| Compound | Space group | Theory | Remark | Result |
|---|---|---|---|---|
| FeRuIrGa | F-43m, cubic | r²SCAN | - | cell volume V (Z = 4) 214.9 Å³; volume per atom 13.43 Å³ |
| MgAl2SiO6 | P-6m2, hexagonal | vdW-DF-C09 | - | unit cell volume (Z = 1) 96.45 Å³; volume per atom 9.645 Å³ |
| zinc metatitanate | R-3, rhombohedral | r²SCAN | - | unit-cell volume (hexagonal axes, Z = 12) 627.8 Å³; volume per atom 10.46 Å³ |
| InAl2P3 | P3m1, trigonal | PET-MAD-S 1.6 (machine-learned potential) | - | conventional cell volume 133.1 Å³; number of formula units Z 1 |
| gallium phosphide | - | revTPSS | - | volume of the unit cell (8 atoms) 162.4 Å³ |
| Ru3Rh | P63/mmc, hexagonal | r²SCAN | - | cell volume V (Z = 2) 108.2 Å³ |
| Ba2AuO2F | R-3m, rhombohedral | HSE06 | - | volume of the unit cell (hexagonal axes, 18 atoms) 409.2 Å³ |
| silver indium selenide | Fd-3m, cubic | PET-MAD-S 1.6 (machine-learned potential) | - | unit-cell volume 1434 Å³; number of formula units Z 16; volume per atom 22.41 Å³ |
| CaGaAlSi | P-3m1 | r²SCAN | - | unit cell volume 173.9 Å³; number of atoms in the cell 8 |
| Ca2AlNbO6 | R-3 | r²SCAN | - | cell volume V (hexagonal axes) 333.3 Å³; number of atoms in the cell 30 |
| matlockite-type BaFCl | P4/nmm, tetragonal | r²SCAN | - | volume of the conventional unit cell (Z = 2) 139.9 Å³ |
| Zr3Cd | Pm-3n, cubic | PET-OMAD-S (machine-learned potential) | - | cell volume (Z = 2) 170.3 Å³; volume per atom 21.29 Å³ |
| Cd4SSe2Te | P-4m2, tetragonal | HSE06 | - | conventional cell volume 236.5 Å³; number of formula units Z 1; volume per atom 29.56 Å³ |
| Ga3AlP2As2 | Pmm2, orthorhombic | LDA | - | unit cell volume (8 atoms) 167.8 Å³; volume per atom 20.97 Å³ |
| Pd6Cu2Al | Fmmm, orthorhombic | r²SCAN | - | cell volume V 501.5 Å³; number of formula units Z 4 |
| Mg2Ag3PdZn2 | Fmmm, orthorhombic | PBEsol | - | volume of the unit cell 505.7 Å³; number of formula units Z 4 |
| MgMnFe2N | P4/mmm, tetragonal | PBEsol | - | cell volume V 53.50 Å³; number of atoms in the cell 5; volume per atom 10.70 Å³ |
| NaGaO2 | R3m | HSE06 | - | cell volume (hexagonal axes) 125.3 Å³; number of formula units Z 3; volume per atom 10.44 Å³ |
| VCoSi | F-43m, cubic | LDA | - | volume of the unit cell (12 atoms) 150.3 Å³ |
| CClN | Pmmn | SevenNet-l3i5+D3(BJ) (machine-learned potential) | doubtful: it relaxed to a cell whose proportions differ from the given one's by over 8% | unit cell volume (Z = 2) 113.4 Å³ |
| open-framework Si (Si24) | Cmcm | modified Tersoff (force field) | - | unit cell volume 525.4 Å³; number of atoms in the cell 24 |
| MoTa2VO8 | Cm, monoclinic | r²SCAN | - | volume of the conventional unit cell 313.3 Å³; number of formula units Z 2; volume per atom 13.05 Å³ |
| layered hexagonal MgMoN2 | - | PBEsol+U | - | unit cell volume (Z = 2) 76.43 Å³ |
| TiNi2Al | I4/mmm, tetragonal | EAM (force field) | - | cell volume V (Z = 2) 111.4 Å³ |
| Al2B4N3Sb3 | Amm2, orthorhombic | r²SCAN+rVV10 | - | volume of the conventional unit cell (Z = 2) 402.0 Å³ |
| δ-molybdenum monocarbide | - | HSE06 | - | unit-cell volume 81.04 Å³; number of formula units Z 4 |
| BaSnRhGe2 | Fmm2, orthorhombic | HSE06 | - | unit cell volume 455.0 Å³; number of atoms in the cell 20; volume per atom 22.75 Å³ |
| MgZrAg | P4/nmm, tetragonal | EAM (force field) | doubtful: it relaxed to a cell whose proportions differ from the given one's by over 8% | volume of the unit cell 126.2 Å³; number of formula units Z 2; volume per atom 21.03 Å³ |
| Ti2W2GeSi | P4mm, tetragonal | LDA | - | cell volume V 91.85 Å³; number of atoms in the cell 6; volume per atom 15.31 Å³ |
| Cs4SiS4 | P42/nmc, tetragonal | r²SCAN | - | volume of the conventional unit cell (Z = 2) 649.6 Å³ |
| Y2Co9Si | Immm | r²SCAN | - | unit cell volume (24 atoms) 331.4 Å³; volume per atom 13.81 Å³ |
| 2H-copper indium oxide | P63/mmc, hexagonal | r²SCAN | - | unit cell volume (Z = 2) 109.4 Å³ |